Computed values

orthorhombic O4 Sr2 V1 (Pna2_1, orthorhombic) was studied in r2SCAN+U, where its density equals 4.67 g/cm³. hexagonal C2 Rh1 S1 Ti4 (P-6m2, hexagonal) was studied in r²SCAN, where its reflectance (450 nm) equals 45 %, its reflectance (550 nm) equals 52 %, its reflectance (633 nm) equals 49 % and its reflectance (650 nm) equals 48 %. Sr2Ir2CuSi3 (Amm2) was studied in GGA-PBEsol, where its computed band gap equals 0.00 eV. orthorhombic As1 Cr1 S3 (Pnma, orthorhombic) was studied in r2SCAN+rVV10, where its rms displacement at 298 K (Cr, a) equals 0.101 Å, its rms displacement at 298 K (Cr, b) equals 0.074 Å, its rms displacement at 298 K (Cr, c) equals 0.096 Å, its rms displacement at 298 K (As, a) equals 0.122 Å, its rms displacement at 298 K (As, b) equals 0.095 Å and its rms displacement at 298 K (As, c) equals 0.149 Å. La4CuGa (P21/m) was studied in r²SCAN, where its unscreened plasma energy of free electrons equals 2.37 eV, its least unscreened plasma energy over polarisations equals 2.31 eV, its lowest plasmon equals 10.98 eV, its plasmonic quality −ε1/ε2 at 633 nm equals 0.41, its sunlight absorbed by an opaque piece equals 35 % and its daylight through a 10 nm film equals 21 %. the TaSi2(10-11)/AlN(10-10) interface was studied in r2SCAN+rVV10, where its shortest distance across equals 1.79 Å and its interface dipole equals 0.713 eV. Within r²SCAN, monoclinic C1 Ge2 Y6 (P2_1/c, monoclinic) is found to have a states at the Fermi level of 0.59 per eV per atom. Within r²SCAN, orthorhombic Mg1 Se2 Zn1 (Pmc2_1, orthorhombic) is found to have a hole mass (harmonic mean over directions) of 0.456 m_e. monoclinic As1 Sb2 Se1 Y4 (P2/m, monoclinic) was studied in r2SCAN+SOC, where its density of states within about 0.2 eV of the Fermi level equals 0.235 states/eV per atom. monoclinic Mo3 Sc2 Si4 (P2_1/c, monoclinic) was studied in r²SCAN, where its states at the Fermi level equals 0.30 per eV per atom. tetragonal Al1 B2 Rh5 Sc2 (2 1 0) (P4/mbm, tetragonal) (Sc-terminated, with Sc and Rh3Al beneath) was studied in r²SCAN, where its work function equals 4.03 eV. Within r²SCAN, tetragonal Cu3 In2 Pd1 Zr2 (P-4m2, tetragonal) is found to have a superconducting temperature at other mu star (0.10) of 0.00 K and a superconducting temperature at other mu star (0.16) of 0.00 K. Within HSE06, KLuFeO3 (Cmcm) is found to have a sizes of the largest moments within atomic spheres (Fe) of 3.12 μB. the TaIr3(110)/Tl2PtCl6(110) interface was studied in r2SCAN+rVV10, where its shortest distance across equals 2.35 Å and its interface dipole equals -1.36 eV. Na2ScInSe4 (P2/m) was studied in r2SCAN shifted to the HSE06 gap, where its computed onset above band gap equals 0.33 eV, its onset of direct absorption at 10 per μm equals 2.70 eV, its direct absorption at 589 nm equals 3.4 per μm and its efficiency of an ideal solar cell 0.5 μm thick by direct absorption equals 20.3 %. rhombohedral As3 Ga1 Se4 Y8 (R-3m, rhombohedral) was studied in r²SCAN, where its resistivity times mean free path along worst axis equals 29.3 ×10⁻¹⁶ Ω m². Within r2SCAN+rVV10 with HSE06 band edges, a 4H SiC(11-20)/Ta2O5(100) heterostructure is found to have a valence offset (film less substrate) of 2.05 eV and a conduction offset (film less substrate) of 0.50 eV. Within r²SCAN, orthorhombic Co2 Pt3 V1 (Cmmm, orthorhombic) is found to have a plasma frequency of 4.16 eV, a rms Fermi velocity of 3.62 ×10⁵ m/s, a resistivity times mean free path of 12.2 ×10⁻¹⁶ Ω m², a lowest plasma frequency of 3.97 eV, a highest plasma frequency of 4.31 eV and a resistivity times mean free path along best axis of 11.7 ×10⁻¹⁶ Ω m². trigonal C3 Hf2 Mo2 Si1 (P3m1, trigonal) was studied in LDA, where its density of states within about 0.4 eV of the Fermi level equals 0.435 states/eV per atom. Within r²SCAN, brannerite-type CdV2O6 (C2/m) (at 600 K) is found to have a cubic forces at classical thermal displacements percent of harmonic of 21, a four phonon percent of heat carrying phonons scattering of 18 and a tunnelling percent of conductivity of 26. AgZn2AlSe4 (I-42m) was studied in r²SCAN, where its rms displacement at 298 K (Se, c) equals 0.107 Å and its rms displacement at 298 K (Se, perpendicular to c) equals 0.103 Å. half-Heusler TaCoSn (3 1 1) (F-43m, cubic) (terminated by a half layer of Sn, with Co beneath, from the bulk band edges) was studied in HSE06, where its surface ionization energy equals 5.38 eV. Within r²SCAN, tetragonal In5 La1 Zn1 (P4/mmm, tetragonal) is found to have an electrons per atom (filled shells, La 5d) of 2.5, a band centre from the Fermi level (filled shells, La 5d) of -2.55 eV, an electrons per atom (filled shells, La 4f) of 0.2, a band centre from the Fermi level (filled shells, La 4f) of -1.16 eV, an electrons per atom (filled shells, Zn 3d) of 9.9 and a band centre from the Fermi level (filled shells, Zn 3d) of -7.92 eV. monoclinic C5 Ta5 Zr1 (C2/m, monoclinic) was studied in r²SCAN, where its bulk modulus equals 286 GPa. Within r²SCAN, tetragonal Pd12 Sb1 Y3 (P4/mmm, tetragonal) is found to have a colour CIELAB (L*) of 76, a colour CIELAB (a*) of -2, a colour CIELAB (b*) of -4 and a colour CIELAB (C*) of 4. Within r2SCAN with spin–orbit coupling, hole carriers in monoclinic Ba2 Cu5 S6 Y1 (C2/m, monoclinic) (remark: The undoped crystal's own electrons and holes change the coefficient by 10 μV/K or more up to 10¹⁸ per cm³ at 900 K, and the second set's often at heavier doping and lower temperature too. Those values hang on the gap, and on giving electrons and holes the same relaxation time. r2SCAN usually makes a gap too narrow. HSE06 gives these bands a gap of 1.83 eV) is found to have a Seebeck coefficient at 600 K (doping 1e+18 per cm³) of 630 μV/K, a Seebeck coefficient at 600 K (doping 1e+19 per cm³) of 432 μV/K, a Seebeck coefficient at 600 K (doping 1e+20 per cm³) of 243 μV/K and a Seebeck coefficient at 600 K (doping 1e+21 per cm³) of 99 μV/K. Within r²SCAN, tetragonal Ag1 As3 Ba2 Pt4 (P-4m2, tetragonal) is found to have a mean interband ε2 from 800 to 2500 nm of 18. orthorhombic Ba3 O7 Ti2 (Imm2, orthorhombic) (-3% biaxial strain in the (010) plane) was studied in r²SCAN, where its lattice constant a equals 3.881 Å, its lattice constant b equals 21.80 Å, its lattice constant c equals 3.918 Å, its density equals 6.209 g/cm³, its mean distance to the nearest neighbour equals 2.165 Å and its shortest distance from Ba to its first shell of neighbours equals 2.757 Å. LaEu2Rh (Cmcm) was studied in r²SCAN, where its electrons per atom (filled shells, Eu 4f) equals 6.8, its band centre from the Fermi level (filled shells, Eu 4f) equals -0.49 eV, its electrons per atom (filled shells, Rh 4d) equals 8.3 and its band centre from the Fermi level (filled shells, Rh 4d) equals -2.54 eV. Within r²SCAN, tetragonal Hf1 Mg1 Pt4 Zn2 (P4/mmm, tetragonal) is found to have a states at the Fermi level of 0.28 per eV per atom. monoclinic Cu1 Mg2 O8 V2 (P2_1/c, monoclinic) (at 600 K) was studied in r²SCAN, where its frequency below which heat is carried in 100 nm grains (50%) equals 82 cm-1 and its frequency below which heat is carried in 100 nm grains (90%) equals 286 cm-1. A neutral O-site vacancy in orthorhombic O3 Sc1 Y1 (Pnma, orthorhombic) (site 8d at 0.19 0.57 0.69, O-rich) was studied in r²SCAN, where its unrelaxed formation energy equals 7.06 eV and its change of net moment equals 0.0 μB.